{"formula": "LiMo3Se3 (lithium molybdenum selenide)", "sg": "P63/m", "xc": "r2SCAN+rVV10", "mass density [g/cm3]": 5.82, "cohesive energy E_c [eV atom⁻¹]": 4.63}
{"formula": "potassium cobalt selenide (K2CoSe2)", "sg": "Immm", "xc": "DFT-PBEsol", "enthalpy of formation [eV atom⁻¹]": -0.69}